Simulation summary

Calculations on tetragonal ZrIn2Sb in P4mm, no. 99 with r²SCAN yield an electric field gradient Vzz at Zr of 1.11 ×10²¹ V/m², an EFG asymmetry parameter η at the Zr site of 0.00, an abs(CQ) for Zr of 4.72 MHz, a highest nuclear quadrupole resonance frequency of zirconium of 1.42 MHz, an electric field gradient Vzz at Sb of 21.3 ×10²¹ V/m² and an EFG asymmetry parameter η at the Sb site of 0.00.
Calculations on trigonal Mg3RuZn8 in P3m1, no. 156 with r²SCAN yield an electric field gradient Vzz at Ru of 2.43 ×10²¹ V/m², an EFG asymmetry parameter η at the Ru site of 0.00, an abs(CQ) for Ru of 27.0 MHz and a highest nuclear quadrupole resonance frequency of ruthenium of 8.11 MHz.
With r2SCAN+rVV10, we obtain for trigonal ThP2O6F2 in P-3m1, no. 164 an electric field gradient Vzz at O of 9.08 ×10²¹ V/m², an EFG asymmetry parameter η at the O site of 0.17, an abs(CQ) for O of 5.62 MHz, a highest nuclear quadrupole resonance frequency of oxygen of 1.68 MHz, an electric field gradient Vzz at F of 17.3 ×10²¹ V/m² and an EFG asymmetry parameter η at the F site of 0.00.
With r²SCAN, we obtain for monoclinic CsKBiO3 in C2/c, no. 15 an electric field gradient Vzz at Cs of 9.92 ×10²¹ V/m², an EFG asymmetry parameter η at the Cs site of 0.16, an abs(CQ) for Cs of 0.822 MHz, a highest nuclear quadrupole resonance frequency of cesium of 0.176 MHz, an electric field gradient Vzz at K of 1.31 ×10²¹ V/m² and an EFG asymmetry parameter η at the K site of 0.69.
Calculations on monoclinic Rb3LaY2Te6 in C2/m, no. 12 with r2SCAN+rVV10 yield an electric field gradient Vzz at La of 2.12 ×10²¹ V/m², an EFG asymmetry parameter η at the La site of 0.11, an abs(CQ) for La of 10.6 MHz, a highest nuclear quadrupole resonance frequency of lanthanum of 2.27 MHz, an electric field gradient Vzz at Y of 0.24 ×10²¹ V/m² and an EFG asymmetry parameter η at the Y site of 0.35.
Calculations on monoclinic BaWTeO5F2 in P2_1/c, no. 14 with r²SCAN yield an electric field gradient Vzz at Ba of -7.39 ×10²¹ V/m², an EFG asymmetry parameter η at the Ba site of 0.66, an abs(CQ) for Ba of 42.2 MHz, a highest nuclear quadrupole resonance frequency of barium of 22.6 MHz, an electric field gradient Vzz at W of 12.3 ×10²¹ V/m² and an EFG asymmetry parameter η at the W site of 0.51.
Calculations on orthorhombic Ba6BiSe4 in Cmcm, no. 63 with r2SCAN+rVV10 yield an electric field gradient Vzz at Bi of -30.6 ×10²¹ V/m², an EFG asymmetry parameter η at the Bi site of 0.54, an abs(CQ) for Bi of 312 MHz and a highest nuclear quadrupole resonance frequency of bismuth of 50.8 MHz.
Calculations on monoclinic Ba2TeSe4 in P2_1/m, no. 11 with r2SCAN+rVV10 yield an electric field gradient Vzz at Te of -28.1 ×10²¹ V/m² and an EFG asymmetry parameter η at the Te site of 0.30.
With r2SCAN+U, we obtain for triclinic MgNiP2O7 in P-1, no. 2 an electric field gradient Vzz at Mg of -1.00 ×10²¹ V/m², an EFG asymmetry parameter η at the Mg site of 0.75, an abs(CQ) for Mg of 4.82 MHz, a highest nuclear quadrupole resonance frequency of magnesium of 1.33 MHz, an electric field gradient Vzz at Ni of 8.26 ×10²¹ V/m² and an EFG asymmetry parameter η at the Ni site of 0.24.
Calculations on rhombohedral CaCuAu4Zn2 in R-3m, no. 166 with r²SCAN yield an electric field gradient Vzz at Ca of -0.19 ×10²¹ V/m², an EFG asymmetry parameter η at the Ca site of 0.00, an abs(CQ) for Ca of 0.190 MHz, a highest nuclear quadrupole resonance frequency of calcium of 0.041 MHz, an electric field gradient Vzz at Zn of 4.03 ×10²¹ V/m² and an EFG asymmetry parameter η at the Zn site of 0.00.
Calculations on fransoletite (Ca3Be2(HPO4)2(PO4)2·4H2O) with r²SCAN yield an electric field gradient Vzz at Be of 0.121 ×10²¹ V/m², an EFG asymmetry parameter η at the Be site of 0.98, an abs(CQ) for Be of 0.155 MHz and a highest nuclear quadrupole resonance frequency of beryllium of 0.089 MHz.
With r²SCAN, we obtain for Mg3Ag2Zn in P4/mmm an electric field gradient Vzz at Ag of -0.03 ×10²¹ V/m², an electric field gradient Vzz at Zn of -0.65 ×10²¹ V/m², an EFG asymmetry parameter η at the Zn site of 0.00, an abs(CQ) for Zn of 1.93 MHz and a highest nuclear quadrupole resonance frequency of zinc of 0.578 MHz.
With r²SCAN, we obtain for LaMnCuP2 in I-4m2 an electric field gradient Vzz at La of 1.19 ×10²¹ V/m², an EFG asymmetry parameter η at the La site of 0.06, an abs(CQ) for La of 5.93 MHz, a highest nuclear quadrupole resonance frequency of lanthanum of 1.27 MHz, an electric field gradient Vzz at Mn of 0.89 ×10²¹ V/m² and an EFG asymmetry parameter η at the Mn site of 0.07.
Calculations on orthorhombic Sr2PdPtBi4 in Amm2, no. 38 with r2SCAN+rVV10 yield an electric field gradient Vzz at Pd of 2.17 ×10²¹ V/m², an EFG asymmetry parameter η at the Pd site of 0.87, an abs(CQ) for Pd of 34.6 MHz and a highest nuclear quadrupole resonance frequency of palladium of 9.34 MHz.
Calculations on monoclinic Ra2AlAmO5 in P2_1, no. 4 with r²SCAN yield an electric field gradient Vzz at Al of -1.30 ×10²¹ V/m², an EFG asymmetry parameter η at the Al site of 0.45, an abs(CQ) for Al of 4.60 MHz and a highest nuclear quadrupole resonance frequency of aluminum of 1.33 MHz.
With r²SCAN, we obtain for orthorhombic YSc2P3 in Immm, no. 71 an electric field gradient Vzz at Y of -2.13 ×10²¹ V/m², an EFG asymmetry parameter η at the Y site of 0.06, an electric field gradient Vzz at Sc of 0.81 ×10²¹ V/m², an EFG asymmetry parameter η at the Sc site of 0.00, an abs(CQ) for Sc of 4.31 MHz and a highest nuclear quadrupole resonance frequency of scandium of 0.924 MHz.
Calculations on trigonal Sr2MgAg6 in P-3m1, no. 164 with r²SCAN yield an electric field gradient Vzz at Sr of 0.29 ×10²¹ V/m², an EFG asymmetry parameter η at the Sr site of 0.00, an abs(CQ) for Sr of 2.15 MHz, a highest nuclear quadrupole resonance frequency of strontium of 0.358 MHz, an electric field gradient Vzz at Mg of -0.21 ×10²¹ V/m² and an EFG asymmetry parameter η at the Mg site of 0.00.
Calculations on triclinic C12H12CuN2O7S in P-1, no. 2 with r2SCAN+rVV10 yield an electric field gradient Vzz at Cu of -12.2 ×10²¹ V/m², an EFG asymmetry parameter η at the Cu site of 0.14, an abs(CQ) for Cu of 65.1 MHz, a highest nuclear quadrupole resonance frequency of copper of 32.6 MHz, an electric field gradient Vzz at S of -1.48 ×10²¹ V/m² and an EFG asymmetry parameter η at the S site of 0.80.
With r²SCAN, we obtain for orthorhombic LaRu2IrB2 in Cmmm, no. 65 an electric field gradient Vzz at La of 38.3 ×10²¹ V/m², an EFG asymmetry parameter η at the La site of 0.05, an abs(CQ) for La of 191 MHz, a highest nuclear quadrupole resonance frequency of lanthanum of 40.8 MHz and an EFG asymmetry parameter η at the Ru site of 0.39.
Calculations on rhombohedral Co3Ni2 in R-3m, no. 166 with r²SCAN yield an electric field gradient Vzz at Ni of 0.00 ×10²¹ V/m².
With r²SCAN, we obtain for cubic SrLaMgTaO6 in F-43m, no. 216 an electric field gradient Vzz at Sr of 0.00 ×10²¹ V/m², an electric field gradient Vzz at La of 0.00 ×10²¹ V/m², an electric field gradient Vzz at Mg of 0.00 ×10²¹ V/m², an electric field gradient Vzz at Ta of 0.00 ×10²¹ V/m², an electric field gradient Vzz at O of 2.81 ×10²¹ V/m² and an EFG asymmetry parameter η at the O site of 0.46.
With r²SCAN, we obtain for orthorhombic Ta3W in Immm, no. 71 an electric field gradient Vzz at W of -4.27 ×10²¹ V/m² and an EFG asymmetry parameter η at the W site of 0.11.
With r²SCAN, we obtain for rhombohedral V3Mn2Ga2 in R-3m, no. 166 an electric field gradient Vzz at Mn of -2.02 ×10²¹ V/m², an EFG asymmetry parameter η at the Mn site of 0.00, an abs(CQ) for Mn of 16.1 MHz, a highest nuclear quadrupole resonance frequency of manganese of 4.84 MHz, an electric field gradient Vzz at Ga of 3.73 ×10²¹ V/m² and an EFG asymmetry parameter η at the Ga site of 0.00.
With r2SCAN+rVV10, we obtain for orthorhombic LiPb2SbSe4 in Imma, no. 74 an electric field gradient Vzz at Li of -0.02 ×10²¹ V/m², an electric field gradient Vzz at Sb of -6.79 ×10²¹ V/m², an EFG asymmetry parameter η at the Sb site of 0.08, an abs(CQ) for Sb of 89.1 MHz and a highest nuclear quadrupole resonance frequency of antimony of 26.7 MHz.
Calculations on Hf2TiFe2Pd2As4 in Pm with r²SCAN yield an electric field gradient Vzz at Ti of -1.92 ×10²¹ V/m², an EFG asymmetry parameter η at the Ti site of 0.06, an abs(CQ) for Ti of 11.4 MHz and a highest nuclear quadrupole resonance frequency of titanium of 2.45 MHz.
Calculations on BaMnRuO6 in P312 with r2SCAN+U yield an electric field gradient Vzz at Ba of -9.81 ×10²¹ V/m², an EFG asymmetry parameter η at the Ba site of 0.23, an abs(CQ) for Ba of 56.0 MHz, a highest nuclear quadrupole resonance frequency of barium of 28.2 MHz, an electric field gradient Vzz at Mn of 3.19 ×10²¹ V/m² and an EFG asymmetry parameter η at the Mn site of 0.34.
Calculations on tetragonal Sr2MgAu3In4 in P-4m2, no. 115 with r²SCAN yield an electric field gradient Vzz at Sr of 3.57 ×10²¹ V/m², an EFG asymmetry parameter η at the Sr site of 0.24, an abs(CQ) for Sr of 26.3 MHz, a highest nuclear quadrupole resonance frequency of strontium of 4.37 MHz, an electric field gradient Vzz at Mg of -0.83 ×10²¹ V/m² and an EFG asymmetry parameter η at the Mg site of 0.00.
With r2SCAN+U+rVV10, we obtain for O3-nickel dioxide an electric field gradient Vzz at Ni of -2.06 ×10²¹ V/m², an EFG asymmetry parameter η at the Ni site of 0.00, an abs(CQ) for Ni of 8.06 MHz, a highest nuclear quadrupole resonance frequency of nickel of 4.03 MHz, an electric field gradient Vzz at O of -4.03 ×10²¹ V/m² and an EFG asymmetry parameter η at the O site of 0.00.
Calculations on MnSnO4 in I41md with r2SCAN+U yield an electric field gradient Vzz at Mn of 2.15 ×10²¹ V/m², an EFG asymmetry parameter η at the Mn site of 0.49, an abs(CQ) for Mn of 17.2 MHz, a highest nuclear quadrupole resonance frequency of manganese of 4.94 MHz, an electric field gradient Vzz at Sn of 8.65 ×10²¹ V/m² and an EFG asymmetry parameter η at the Sn site of 0.14.
With r²SCAN, we obtain for tetragonal Ni4AgZn5 in P4/mmm, no. 123 an electric field gradient Vzz at Ag of 4.58 ×10²¹ V/m² and an EFG asymmetry parameter η at the Ag site of 0.00.
With r²SCAN, we obtain for orthorhombic Y2Ni4In3 in Cmce, no. 64 an electric field gradient Vzz at Y of 6.50 ×10²¹ V/m² and an EFG asymmetry parameter η at the Y site of 0.35.
Calculations on trigonal EuMg5As4 in P-3m1, no. 164 with r²SCAN yield an electric field gradient Vzz at Eu of -1.64 ×10²¹ V/m², an EFG asymmetry parameter η at the Eu site of 0.00, an abs(CQ) for Eu of 35.8 MHz and a highest nuclear quadrupole resonance frequency of europium of 10.7 MHz.